Computed values

Compound & Space group & Method & Result \\
\hline
Cu$_{2}$ZnSiTeS$_{3}$ & Cm, #8 & r2SCAN meta-GGA & average Cu Bader charge 0.46 e; average Zn Bader charge 0.87 e; average Si Bader charge 2.17 e; average Te Bader charge -0.51 e; average S Bader charge -1.15 e \\
Eu$_{2}$NiPdGa$_{4}$ & Amm2, #38 & r2SCAN meta-GGA & average Eu Bader charge 1.28 e; average Ni Bader charge -0.74 e; average Pd Bader charge -1.07 e; average Ga Bader charge -0.19 e \\
V4NiRu5 & P4/mmm & r2SCAN meta-GGA & average V Bader charge 1.14 e; average Ni Bader charge -0.08 e; average Ru Bader charge -0.90 e \\
Ac2AlN3 & Cmce & r2SCAN meta-GGA & average Al Bader charge 2.45 e; average Ac Bader charge 1.98 e; average N Bader charge -2.14 e \\